With DFT (r2SCAN), we obtain for a Cu_Rh[0] center (4-fold site) in Sc2Rh5CuB2 (space group P4/mbm, no. 127) (40-atom cell, from the pure elements) a formation energy of 1.19 eV.
With hybrid DFT (HSE06), we obtain for the (10-10) ZrTiSn surface (space group P-62m, no. 189) (12.9 Å film) a density of states within about 0.2 eV of the Fermi level of 0.606 states/eV per atom.
Calculations on Fr2Ga2As2Se (space group C2/m) with r²SCAN+rVV10 yield a nearest neighbours (Ga–Se) of 2.46 Å, a nearest neighbours (Ga–As) of 2.51 Å and a nearest neighbours (Fr–Se) of 3.50 Å.
Calculations on Ca5Si2As2 (space group Cmce, no. 64) with r²SCAN+rVV10 yield a formation energy of -0.97 eV/atom.
Calculations on Rb2Ag3Cl5 (space group C2/m, no. 12) with r²SCAN+rVV10 yield an energy above hull of 3 meV/atom, a cohesive energy of 3.09 eV/atom and a density of 4.33 g/cm³.
Calculations on the (1 0 0) CuTi2O5 surface (space group C2/c, no. 15) (outermost layer CuO, subsurface O, from the bulk band edges) with DFT (r2SCAN) yield a surface ionization energy of 6.00 eV.
With DFT (r2SCAN), we obtain for InTiWN2 (space group P4/nmm, no. 129) a density of 9.54 g/cm³, a cohesive energy of 5.63 eV/atom and a states at Fermi level of 0.47 per eV per atom.
With DFT (r2SCAN), we obtain for SrPH (space group P21/m, no. 11) a mean Bader basin volume (Sr) of 19.8 Å³, a mean Bader basin volume (P) of 35.0 Å³ and a mean Bader basin volume (H) of 8.2 Å³.
With DFT (r2SCAN), we obtain for uklonskovite (NaMg(SO4)F·2H2O) a bulk over shear modulus of 1.83, a longitudinal sound speed of 5.76 km/s, a transverse sound speed of 3.24 km/s, a mean sound speed of 3.61 km/s, a Debye temperature of 505 K and a minimum lattice thermal conductivity of 1.5 W/(m K).
With DFT (r2SCAN), we obtain for Th7Co4Si9 (space group P-6) a shear modulus of 59 GPa and a Young's modulus of 151 GPa.
With DFT (r2SCAN), we obtain for SrPdP (space group P63/mmc, no. 194) a phonon-limited resistivity at 300 K of 26.0 μΩ cm.
With r²SCAN+U, we obtain for Sr4NiFe3O12 (space group Im-3m, no. 229) a nearest neighbours (Fe–O) of 1.87 Å, a nearest neighbours (Ni–O) of 1.96 Å and a nearest neighbours (Sr–O) of 2.71 Å.
With r²SCAN+rVV10, we obtain for La2GaP (space group Cmcm) a field gradient Vzz (Ga) of -3.05 ×10²¹ V/m², a field gradient's asymmetry (Ga) of 0.38, a quadrupole coupling size (Ga) of 12.6 MHz, a highest NQR line (Ga) of 6.45 MHz, a field gradient Vzz (P) of -0.74 ×10²¹ V/m² and a field gradient's asymmetry (P) of 0.23.
Calculations on Tl2PaPuSe4 (space group P2/m, no. 10) with r²SCAN+rVV10 yield a formation energy of -1.27 eV/atom.
With DFT (r2SCAN), we obtain for Hf4Fe3Pt (space group Pmmm) (no spin) a lattice constant a of 3.169 Å, a lattice constant b of 4.511 Å, a lattice constant c of 8.925 Å, a density of 14.01 g/cm³ and a mean distance to the nearest neighbour of 2.701 Å.
Calculations on TiNb4O5 (space group P4/m) with r²SCAN+U, with independent particles yield a film's extinction coefficient k at 365 nm of 2.28 and a film's refractive index n at 365 nm of 1.86.
Calculations on Cr8N (space group Fm-3m, no. 225) with hybrid DFT (HSE06) yield a lowest optical phonon at the zone centre (negative if imaginary) of -72.80 cm⁻¹.
Calculations on LaZn2AlGe (space group Imm2, no. 44) with DFT (r2SCAN) yield an electron-phonon coupling constant λ of 0.331 and an electrons' mean free path at 300 K of 7.952 nm.
Calculations on W2Mo8Cr (space group C2/m, no. 12) with DFT (r2SCAN) yield a shear modulus of 127 GPa, a Young's modulus of 328 GPa, a Poisson ratio of 0.29, a density of 11.7 g/cm³, a hydrostatic bulk modulus of 257 GPa and a universal anisotropy index of 0.20.
With DFT (r2SCAN), we obtain for SrCa5O6 (space group C2/m, no. 12) (remark: without LO-TO splitting) a highest zone-center phonon frequency of 479 cm-1.
Calculations on Ba3Ir4Sn4 (space group I-43m, no. 217) with DFT (r2SCAN) yield a bulk modulus of 93 GPa.
Calculations on Tl3Dy2ErTe6 (space group C2/m, no. 12) with r²SCAN+rVV10 yield a distance to the next valence band of 0.91 eV.
With PBEsol+D3, we obtain for LiSO3F (space group C2/m) a computed band gap of 6.16 eV.
Calculations on Pb3Sn2CdTe6 (space group C2/m, no. 12) (at 1 GPa) with MACE-MPA-0 (machine-learned potential) yield a volume of 32.6 Å³/atom.